Calculated properties

## Au2Pd3Ni7(0 0 1) slab in P-1, triclinic
RPBE results
remark: on (001), next to Au and Ni
RPBE dissociative adsorption energy of O2 (adjacent fragments): -0.10 eV